DFT (r2SCAN) predicts that HfF4 (hafnium(IV) fluoride) [No. 14] has a distance to the convex hull of 0.0 meV atom⁻¹, a cohesion energy of 6.05 eV/atom, a mass per unit volume of 7.17 g/cm3 and a formation energy E_f calculated with spin–orbit coupling (SOC) of -4.071 eV/atom. Experimentally, HfF4 (C2/c) has a cohesive energy of 5.97 eV per atom (heats of formation). Experimentally, HfF4 (monoclinic, C2/c) has a density of 7.1 g/cm³ (298 K) and a formation enthalpy of -461.4 kcal/mol (298 K). r²SCAN+rVV10 gives Rb2MgZnCl6 [R-3m] a distance to the convex hull of 11 meV atom⁻¹, a cohesion energy of 3.36 eV/atom and a mass per unit volume of 3.18 g/cm3. r²SCAN+rVV10 predicts that Cs4RaCl6 [No. 167] has a distance to the convex hull of 67 meV atom⁻¹, a cohesion energy of 3.60 eV/atom, a mass per unit volume of 3.73 g/cm3 and a formation energy E_f calculated with spin–orbit coupling (SOC) of -2.446 eV/atom. DFT (r2SCAN) predicts that Sr2CaBN3 [No. 123] has a distance to the convex hull of 18 meV atom⁻¹, a cohesion energy of 4.89 eV/atom and a mass per unit volume of 3.85 g/cm3. r²SCAN+rVV10 predicts that C12H13ClN2OS [No. 2] has a distance to the convex hull of 217 meV atom⁻¹, a cohesion energy of 4.79 eV/atom and a mass per unit volume of 1.51 g/cm3. r²SCAN+rVV10 predicts that C4H8BF4N5 [No. 2] has a distance to the convex hull of 63 meV atom⁻¹, a cohesion energy of 4.70 eV/atom and a mass per unit volume of 1.76 g/cm3. DFT (r2SCAN) predicts that MgRhF5 [No. 15] has a distance to the convex hull of 117 meV atom⁻¹, a cohesion energy of 4.21 eV/atom and a mass per unit volume of 4.11 g/cm3. r²SCAN+U+rVV10 predicts that FrFeBr4 [No. 14] has a distance to the convex hull of 0.0 meV atom⁻¹, a mass per unit volume of 4.65 g/cm3 and a formation energy E_f calculated with spin–orbit coupling (SOC) of -1.168 eV/atom. r²SCAN+U predicts that AlTiV2O6 [No. 146] has a distance to the convex hull of 46 meV atom⁻¹ and a mass per unit volume of 4.58 g/cm3. DFT (r2SCAN) predicts that Sn5F12 [No. 14] has a distance to the convex hull of 8 meV atom⁻¹, a cohesion energy of 4.09 eV/atom, a mass per unit volume of 4.81 g/cm3 and a formation energy E_f calculated with spin–orbit coupling (SOC) of -2.497 eV/atom. DFT (r2SCAN) predicts that KRaLaWO6 [No. 216] has a distance to the convex hull of 14 meV atom⁻¹, a cohesion energy of 6.01 eV/atom, a mass per unit volume of 7.07 g/cm3 and a formation energy E_f calculated with spin–orbit coupling (SOC) of -2.875 eV/atom. r²SCAN+rVV10 gives C18H10CrN2O6 [No. 2] a distance to the convex hull of 376 meV atom⁻¹, a cohesion energy of 5.42 eV/atom and a mass per unit volume of 1.66 g/cm3. DFT (r2SCAN) gives Sr2CuTeS5 [No. 36] a distance to the convex hull of 69 meV atom⁻¹, a cohesion energy of 3.83 eV/atom, a mass per unit volume of 4.16 g/cm3 and a formation energy E_f calculated with spin–orbit coupling (SOC) of -1.098 eV/atom. r²SCAN+U+rVV10 predicts that Mg3FeCl8 [C2/m] has a distance to the convex hull of 1 meV atom⁻¹ and a mass per unit volume of 2.59 g/cm3. DFT (r2SCAN) gives La4GeSi3 [No. 8] a distance to the convex hull of 10 meV atom⁻¹, a cohesion energy of 5.04 eV/atom and a mass per unit volume of 5.67 g/cm3. DFT (r2SCAN) gives CsNa(ClO4)2 [No. 166] a distance to the convex hull of 35 meV atom⁻¹, a cohesion energy of 2.97 eV/atom and a mass per unit volume of 3.17 g/cm3. r²SCAN+U predicts that Li2CeLuF8 [No. 82] has a distance to the convex hull of 21 meV atom⁻¹ and a mass per unit volume of 5.35 g/cm3. DFT (r2SCAN) gives ScBe3As3 [No. 148] a distance to the convex hull of 0.0 meV atom⁻¹, a cohesion energy of 4.04 eV/atom and a mass per unit volume of 4.25 g/cm3. r²SCAN+rVV10 predicts that PSe [C2/m] has a distance to the convex hull of 54 meV atom⁻¹, a cohesion energy of 3.15 eV/atom and a mass per unit volume of 3.64 g/cm3. r²SCAN+U gives Cs4U3Si4O17 [No. 8] a distance to the convex hull of 0.0 meV atom⁻¹ and a mass per unit volume of 5.39 g/cm3. r²SCAN+U gives Rb3Co2F7 [No. 139] a distance to the convex hull of 0.0 meV atom⁻¹ and a mass per unit volume of 4.50 g/cm3. r²SCAN+U predicts that Cs2NaTi3F12 [No. 166] has a distance to the convex hull of 0.0 meV atom⁻¹ and a mass per unit volume of 3.59 g/cm3. DFT (r2SCAN) gives LiSbO3 (lithium antimonate) [No. 52] a distance to the convex hull of 0.0 meV atom⁻¹, a cohesion energy of 4.38 eV/atom, a mass per unit volume of 5.42 g/cm3 and a formation energy E_f calculated with spin–orbit coupling (SOC) of -1.845 eV/atom. r²SCAN+U predicts that LiWP2O7 [No. 4] has a distance to the convex hull of 6 meV atom⁻¹ and a mass per unit volume of 4.35 g/cm3. r²SCAN+U predicts that Co3Mn3Sn2O16 [No. 8] has a distance to the convex hull of 133 meV atom⁻¹, a mass per unit volume of 5.38 g/cm3 and a formation energy E_f calculated with spin–orbit coupling (SOC) of -1.431 eV/atom. r²SCAN+rVV10 predicts that C17H15CdNO6 [No. 15] has a distance to the convex hull of 193 meV atom⁻¹, a cohesion energy of 5.06 eV/atom and a mass per unit volume of 1.96 g/cm3. DFT (r2SCAN) predicts that weberite-type Ag2MgGaF7 has a distance to the convex hull of 0.0 meV atom⁻¹, a cohesion energy of 4.05 eV/atom and a mass per unit volume of 5.19 g/cm3. DFT (r2SCAN) gives Mg2CrTaN4 [No. 10] a distance to the convex hull of 0.0 meV atom⁻¹, a cohesion energy of 5.46 eV/atom, a mass per unit volume of 7.03 g/cm3 and a formation energy E_f calculated with spin–orbit coupling (SOC) of -1.206 eV/atom. r²SCAN+rVV10 gives SrSn2Se4 [No. 62] a distance to the convex hull of 66 meV atom⁻¹, a cohesion energy of 3.75 eV/atom, a mass per unit volume of 4.65 g/cm3 and a formation energy E_f calculated with spin–orbit coupling (SOC) of -0.938 eV/atom. In experiments on SrSn2Se4 (orthorhombic), the density is 5.245 g/cm³ (X-ray density). r²SCAN+U predicts that Rb4La3CeO8 [No. 166] has a distance to the convex hull of 0.0 meV atom⁻¹ and a mass per unit volume of 5.43 g/cm3. DFT (r2SCAN) gives Ra2CuO3 [No. 71] a distance to the convex hull of 0.0 meV atom⁻¹, a cohesion energy of 4.58 eV/atom, a mass per unit volume of 8.46 g/cm3 and a formation energy E_f calculated with spin–orbit coupling (SOC) of -2.028 eV/atom. DFT (r2SCAN) predicts that Be2C (beryllium carbide) [No. 225] has a distance to the convex hull of 0.0 meV atom⁻¹, a cohesion energy of 5.36 eV/atom and a mass per unit volume of 2.47 g/cm3. In the lab, it shows a cohesive energy of 5.12 eV per atom (cubic, atomization energy from thermochemical data at 298 K) and a density of 2.44 g/cm³ (given as specific gravity).